{"compound": "Sc6IrO12", "space_group": "R-3", "method": "PET-OMat corrected by r2SCAN", "thermal expansion anisotropy (α_max − α_min along the cell axes) from 300 K to 1200 K in MD with a DFT-corrected potential [ppm/K]": 2.8, "absolute value of the average linear CTE (300–1200 K) [ppm/K]": 10.6}